DFT results

According to r2SCAN, Zr2Ti5Co2Ni (P4/mbm) has an E_f of -0.20 eV per atom.
According to r2SCAN, SrMg4Cu (Pmma, #51) has a density of states at the Fermi level of 0.48 per eV per atom.
At the r2SCAN level, NaNb6Se8 (P-3, #147) shows a net magnetic moment μ of 0.00 μ_B/atom.
According to r2SCAN, Hf2Zr2VN5 (C2/m, #12) has a minimum interatomic distance of 2.145 Å.
According to r²SCAN+U, MgFeP2O7 (P-1) has a volume of 11.6 Å^3/atom.
According to revTPSS, Fe3Rh (Fm-3m, #225) has a maximum magnetic moment on an individual atom of 2.91 Bohr magnetons, a spontaneous magnetization of 2.20 T, a modulus of the electron spin polarization P(EF) of 17 % and an energy of the lowest non-ferromagnetic order relative to the ferromagnetic state of 136 meV per magnetic atom. Experiment gives Fe0.75Rh0.25 (alloy) a saturation moment per atom of 2.39 μB (0 K).
At the r2SCAN level, Sc5In (Cm, #8) shows an EFG Vzz (In) of 13.0 ×10²¹ V/m², an EFG asymmetry parameter η at the In site of 0.03, a modulus of the indium nuclear quadrupole coupling e²Qq/h of 243 MHz and a highest ν_NQR(In) of 40.5 MHz.
According to r2SCAN, LaTaN3 (C2/m) has a shortest N–N bond length of 1.49 Å, a dNN(Ta–N) of 1.89 Å and a dNN(La–N) of 2.54 Å.
According to r2SCAN, the (0001) surface of BaSb2O6 (P-31m) has a specific surface energy of 0.84 J/m2.
At the r2SCAN level, Hf3Rh5/ZnO(000-1) shows a specific interface energy γi of -1.40 J/m2.
At the r2SCAN level, In2WO6 (P4_2/mnm, #136) (at a temperature of 600 K) shows a frequency ω at which the normalized cumulative κL reaches 50% of 65 1/cm and a frequency ω at which the normalized cumulative κL reaches 90% of 173 1/cm.
According to r2SCAN, Sc2Ni3Cu3 (R32, #155) has a volume of 13.5 Å^3/atom.
According to r2SCAN, Sr2LaPtO6 (P2_1/c, #14) (remark: may be too low, without LO-TO splitting) has a maximum phonon frequency of 693 1/cm.
At the r²SCAN+rVV10 level, Ti2MoPb (P4/mmm, #123) shows a mass density of 9.38 g/cc, an E_compound − E_competing phases of -15 meV atom⁻¹, an energy of cohesion of 4.91 eV per atom and a DOS at EF of 0.60 per eV per atom.
At the r²SCAN with HSE06 band edges level, lithium in an interstitial position (Li_i) in Cs2SO4 (Pnma, #62) (remark: further charges may be stable) shows a luminescence band width at 300 K for capture of a hole by the defect with charge 0 of 1.17 eV.
At the r2SCAN level, Sr4GeN4 (P2_1/c, #14) shows an E_hull of 0.0 meV atom⁻¹, an energy of cohesion of 4.15 eV per atom and a mass density of 4.83 g/cc.
According to r2SCAN, an isolated Sc impurity in BaIrP (P2_13, #198) (remark: it replaces Ba) has a ΔH_soln (at solute saturation) of 1.61 eV and a volume change of -15.1 Å³ per solute atom.
At the strained cells' levels (r²SCAN, without spin-orbit coupling) level, CdSb2 (I4_122, #98) (temperature: 600, bands: hse06, carriers: holes, doping: 19) shows a DP constant for holes of 1.0 eV.
At the r2SCAN level, BaAl4O7 (C2/c, #15) shows a C44 of 53.9 GPa, a C55 of 47.0 GPa, a C66 of 33.4 GPa, a C15 of 6.0 GPa, a C25 of -0.6 GPa and a C35 of 3.2 GPa.
According to r2SCAN, BaCuP2O7 (P-1, #2) has a C11 of 224 GPa, a C12 of 34.5 GPa, a C13 of 51.2 GPa, a C22 of 71.0 GPa, a C23 of 27.8 GPa and a C33 of 144 GPa.
At the r2SCAN level, ScMgGa (P6_3/mmc, #194) shows a K0 of 70 GPa.
At the r²SCAN+rVV10 level, amorphous Si53B47 oxide (remark: a learned potential made the glass; the cells have voids) shows a harmonic heat capacity at 100 K of 0.297 J g⁻¹ K⁻¹, a harmonic heat capacity at 150 K of 0.445 J g⁻¹ K⁻¹, a harmonic heat capacity at 200 K of 0.575 J g⁻¹ K⁻¹, a harmonic heat capacity at 250 K of 0.689 J g⁻¹ K⁻¹, a harmonic heat capacity at 300 K of 0.788 J g⁻¹ K⁻¹ and a harmonic heat capacity at 400 K of 0.947 J g⁻¹ K⁻¹.
At the HSE06 level, KAu2O4 (I4_1/a, #88) shows a theoretical band-gap energy of 0.00 eV.
At the r²SCAN with spin–orbit coupling level, hole carriers in PbZrF6 (Cmme, #67) shows a Seebeck coefficient at 900 K and a carrier concentration of 1e+18 cm⁻³ of 739 μV/K, a Seebeck coefficient at 900 K and a carrier concentration of 1e+19 cm⁻³ of 540 μV/K, a Seebeck coefficient at 900 K and a carrier concentration of 1e+20 cm⁻³ of 344 μV/K and a Seebeck coefficient at 900 K and a carrier concentration of 1e+21 cm⁻³ of 158 μV/K.